Simulation summary

huntite-type gadolinium iron borate
functional: vdW-DF-cx
elastic constant C$_{33}$: 195 GPa
elastic constant C$_{44}$: 40.6 GPa
elastic constant C$_{66}$: 58.6 GPa

Sr$_{4}$PtAu in P4/mmm, no. 123
functional: DFT-PBEsol
elastic constant C$_{33}$: 66.86 GPa
elastic constant C$_{44}$: 3.76 GPa
Poisson's ratio (Hill): 0.361
longitudinal sound velocity v$_{l}$ (polycrystalline): 2.705 km/s
transverse elastic wave velocity in the polycrystal: 1.263 km/s
Debye temperature Θ$_{D}$ from the average sound velocity: 130.9 K

Zr$_{5}$MoSi$_{4}$ in P4/m, no. 83
functional: DFT-PBEsol
elastic constant C$_{33}$: 226.0 GPa
elastic constant C$_{44}$: 126.2 GPa
Poisson's ratio (Hill): 0.227
longitudinal sound velocity v$_{l}$ (polycrystalline): 6.853 km/s
transverse elastic wave velocity in the polycrystal: 4.074 km/s
Debye temperature Θ$_{D}$ from the average sound velocity: 517.7 K

Zr$_{2}$Sn in P4/nmm, no. 129, on the lattice of Zr2Ge
functional: DFT (r2SCAN)
elastic constant C$_{33}$: 333.9 GPa
elastic constant C$_{44}$: 53.26 GPa
Poisson's ratio (Hill): 0.384